## (10-1)-oriented InTe2Se surface (P21/m)
r2SCAN+rVV10 results
WF: 5.44 eV